When amorphous La₀.₇Si₀.₃O₁.₆₅ on Si is calculated with r2SCAN with hybrid band edges, after melting in r2SCAN (remark: this method failed its lab check), the electron barrier is 2.046 eV and the hole barrier is 2.876 eV. We ran r2SCAN with HSE06 band edges on PtSn on an InGaP₂(110) substrate (remark: this method failed its lab check) and found that its electron barrier is 0.89 eV and its hole barrier is 0.84 eV.